- orthorhombic UPd2Sn [Pnma, #62]: r2SCAN electron occupation of the 6d subshell per uranium atom 2.7, centroid of the occupied U 6d PDOS (EF = 0) -2.80 eV, electron occupation of the 5f subshell per uranium atom 2.9, centroid of the occupied U 5f PDOS (EF = 0) -0.60 eV, electron occupation of the 4d subshell per palladium atom 9.2, centroid of the occupied Pd 4d PDOS (EF = 0) -3.20 eV
- monoclinic K2Sb4O7 [C2/c, #15]: r2SCAN Vzz(K) 4.16 ×10²¹ V/m², K quadrupolar asymmetry parameter ηQ 0.36, magnitude of CQ(K) 6.06 MHz, highest-frequency K NQR line 3.10 MHz
- CuSnO3 [Ibca]: r²SCAN+rVV10 ρ 6.66 g/cc, E_hull (compound itself excluded from the hull) 86 meV atom⁻¹, cohesive energy Ec 4.64 eV atom⁻¹
- trigonal SrMg2N2 [P-3m1, #164], under uniaxial strain of -1.5% in the [1-100] direction: AM05 volume 14.2 Å³ per atom